Computed values

formula, space group, case, functional, result
TiSnP2O8, "P2_1/m, #11", calculated at 300 K, r²SCAN, third-order anharmonic force in classically sampled thermal configurations as a percent of the harmonic force 13; four-phonon percentage of the total scattering rate of heat-carrying phonons 16; percentage contribution of tunneling to thermal conductivity 12
Pt2PdSrO6, "Cmmm, #65", calculated at 600 K, r²SCAN, third-order anharmonic force in classically sampled thermal configurations as a percent of the harmonic force 19; four-phonon percentage of the total scattering rate of heat-carrying phonons 13; percentage contribution of tunneling to thermal conductivity 1
Sr2CoTeO6, P21/c, at 600 K, r²SCAN+U, third-order anharmonic force in classically sampled thermal configurations as a percent of the harmonic force 22; four-phonon percentage of the total scattering rate of heat-carrying phonons 23; percentage contribution of tunneling to thermal conductivity 34
CuIn2PS2, I-4m2, at 600 K, r²SCAN, third-order anharmonic force in classically sampled thermal configurations as a percent of the harmonic force 29; four-phonon percentage of the total scattering rate of heat-carrying phonons 32; percentage contribution of tunneling to thermal conductivity 4
CuAgPO4, "I-4, #82", calculated at 300 K, r²SCAN, third-order anharmonic force in classically sampled thermal configurations as a percent of the harmonic force 15; four-phonon percentage of the total scattering rate of heat-carrying phonons 21; percentage contribution of tunneling to thermal conductivity 10
tetrataenite (NiFe), -, calculated at 300 K, r²SCAN, third-order anharmonic force in classically sampled thermal configurations as a percent of the harmonic force 13; four-phonon percentage of the total scattering rate of heat-carrying phonons 10; percentage contribution of tunneling to thermal conductivity 0.00
NbLi4KO5, "P-1, #2", calculated at 600 K, r²SCAN, third-order anharmonic force in classically sampled thermal configurations as a percent of the harmonic force 25; four-phonon percentage of the total scattering rate of heat-carrying phonons 20; percentage contribution of tunneling to thermal conductivity 49
wurtzite ZnS, P63mc, at 300 K, r²SCAN, third-order anharmonic force in classically sampled thermal configurations as a percent of the harmonic force 20; four-phonon percentage of the total scattering rate of heat-carrying phonons 21; percentage contribution of tunneling to thermal conductivity 0.00
GaCdCuS3, "Cm, #8", calculated at 600 K, r²SCAN, third-order anharmonic force in classically sampled thermal configurations as a percent of the harmonic force 29; four-phonon percentage of the total scattering rate of heat-carrying phonons 29; percentage contribution of tunneling to thermal conductivity 6
Mg6MnVO8, P4/mmm, at 600 K, r²SCAN+U, third-order anharmonic force in classically sampled thermal configurations as a percent of the harmonic force 19; four-phonon percentage of the total scattering rate of heat-carrying phonons 14
CoTeO4, "P2_1/c, #14", calculated at 300 K, r²SCAN+U, third-order anharmonic force in classically sampled thermal configurations as a percent of the harmonic force 13; four-phonon percentage of the total scattering rate of heat-carrying phonons 4; percentage contribution of tunneling to thermal conductivity 1
CrOSe, C2/m, at 600 K, r²SCAN, third-order anharmonic force in classically sampled thermal configurations as a percent of the harmonic force 24; four-phonon percentage of the total scattering rate of heat-carrying phonons 8; percentage contribution of tunneling to thermal conductivity 2
GaInAsP, "R3m, #160", calculated at 300 K, r²SCAN+rVV10, third-order anharmonic force in classically sampled thermal configurations as a percent of the harmonic force 17; four-phonon percentage of the total scattering rate of heat-carrying phonons 14; percentage contribution of tunneling to thermal conductivity 0.00
MgZrB2O6, "R-3, #148", calculated at 300 K, r²SCAN, third-order anharmonic force in classically sampled thermal configurations as a percent of the harmonic force 13; four-phonon percentage of the total scattering rate of heat-carrying phonons 4; percentage contribution of tunneling to thermal conductivity 3
HfSrGe2O7, "C2, #5", calculated at 300 K, r²SCAN, third-order anharmonic force in classically sampled thermal configurations as a percent of the harmonic force 15; four-phonon percentage of the total scattering rate of heat-carrying phonons 14; percentage contribution of tunneling to thermal conductivity 10
BiIrS, P213, at 300 K, r²SCAN, third-order anharmonic force in classically sampled thermal configurations as a percent of the harmonic force 13; four-phonon percentage of the total scattering rate of heat-carrying phonons 5; percentage contribution of tunneling to thermal conductivity 0.00
demicheleite-(Cl) (BiSCl), Pnma, at 300 K, r²SCAN+rVV10, third-order anharmonic force in classically sampled thermal configurations as a percent of the harmonic force 17; four-phonon percentage of the total scattering rate of heat-carrying phonons 13; percentage contribution of tunneling to thermal conductivity 9
Ag2B2SeS3, "C2, #5", calculated at 300 K, r²SCAN, third-order anharmonic force in classically sampled thermal configurations as a percent of the harmonic force 17; four-phonon percentage of the total scattering rate of heat-carrying phonons 26; percentage contribution of tunneling to thermal conductivity 13
GaIn7O12, "C2/c, #15", calculated at 600 K, r²SCAN, third-order anharmonic force in classically sampled thermal configurations as a percent of the harmonic force 22; four-phonon percentage of the total scattering rate of heat-carrying phonons 6; percentage contribution of tunneling to thermal conductivity 21
hcp Al, P63/mmc, at 300 K, r²SCAN, third-order anharmonic force in classically sampled thermal configurations as a percent of the harmonic force 21; four-phonon percentage of the total scattering rate of heat-carrying phonons 12; percentage contribution of tunneling to thermal conductivity 1
RuCa2O4, "Pbca, #61", calculated at 600 K, r²SCAN, third-order anharmonic force in classically sampled thermal configurations as a percent of the harmonic force 24; four-phonon percentage of the total scattering rate of heat-carrying phonons 9; percentage contribution of tunneling to thermal conductivity 20
CdI2, "P-3m1, #164", calculated at 300 K, r²SCAN+rVV10, third-order anharmonic force in classically sampled thermal configurations as a percent of the harmonic force 26; four-phonon percentage of the total scattering rate of heat-carrying phonons 10; percentage contribution of tunneling to thermal conductivity 11
AgZnCrF6, P-31c, at 300 K, r²SCAN+U, third-order anharmonic force in classically sampled thermal configurations as a percent of the harmonic force 20; four-phonon percentage of the total scattering rate of heat-carrying phonons 17; percentage contribution of tunneling to thermal conductivity 20
LiPr2(CN2)2F3, C2/c, at 300 K, r²SCAN, third-order anharmonic force in classically sampled thermal configurations as a percent of the harmonic force 15; percentage contribution of tunneling to thermal conductivity 21
Na3SbSe3, "P2_13, #198", calculated at 300 K, r²SCAN+rVV10, third-order anharmonic force in classically sampled thermal configurations as a percent of the harmonic force 24; four-phonon percentage of the total scattering rate of heat-carrying phonons 12; percentage contribution of tunneling to thermal conductivity 30
B20 OsSi, -, calculated at 300 K, r²SCAN, third-order anharmonic force in classically sampled thermal configurations as a percent of the harmonic force 12; four-phonon percentage of the total scattering rate of heat-carrying phonons 5; percentage contribution of tunneling to thermal conductivity 0.00
Sn2Nb, "Fddd, #70", calculated at 300 K, r²SCAN, third-order anharmonic force in classically sampled thermal configurations as a percent of the harmonic force 15; four-phonon percentage of the total scattering rate of heat-carrying phonons 12; percentage contribution of tunneling to thermal conductivity 11
NbBr4, "C2/m, #12", calculated at 300 K, r²SCAN+rVV10, third-order anharmonic force in classically sampled thermal configurations as a percent of the harmonic force 18; four-phonon percentage of the total scattering rate of heat-carrying phonons 19; percentage contribution of tunneling to thermal conductivity 6
Nb2O5, "P2_1/m, #11", calculated at 600 K, r²SCAN+rVV10, third-order anharmonic force in classically sampled thermal configurations as a percent of the harmonic force 20; four-phonon percentage of the total scattering rate of heat-carrying phonons 14; percentage contribution of tunneling to thermal conductivity 19
RbSm2CuSe4, Cmcm, at 300 K, r²SCAN+rVV10, third-order anharmonic force in classically sampled thermal configurations as a percent of the harmonic force 21; four-phonon percentage of the total scattering rate of heat-carrying phonons 14; percentage contribution of tunneling to thermal conductivity 8
AlBaH5, "Pna2_1, #33", calculated at 300 K, r²SCAN, third-order anharmonic force in classically sampled thermal configurations as a percent of the harmonic force 20; four-phonon percentage of the total scattering rate of heat-carrying phonons 12; percentage contribution of tunneling to thermal conductivity 12
chalcopyrite SnBeN2, -, calculated at 600 K, r²SCAN, third-order anharmonic force in classically sampled thermal configurations as a percent of the harmonic force 19; four-phonon percentage of the total scattering rate of heat-carrying phonons 4; percentage contribution of tunneling to thermal conductivity 4